Calculations on V2O5 in P1 with r2SCAN + SOC yield a valence spin splitting of 0.00 meV and a conduction spin splitting of 0.00 meV.
With r2SCAN + SOC, we obtain for C9H8AgN5O3S2 in P21 a valence spin splitting of 5 meV, a valence spin splitting coefficient α of 0.06 eV Å and a conduction spin splitting of 4 meV.
With r2SCAN + SOC, we obtain for GeHg$_{2}$S in R3m, No. 160 a valence spin splitting of 8 meV and a conduction spin splitting of 33 meV.
Calculations on Ga$_{2}$N$_{4}$Sr$_{3}$ in C2/c, No. 15 with r2SCAN + SOC yield a valence spin splitting of 0.00 meV, a valence spin splitting coefficient α of 0.00 eV Å, a conduction spin splitting of 0.00 meV and a conduction spin splitting coefficient α of 0.00 eV Å.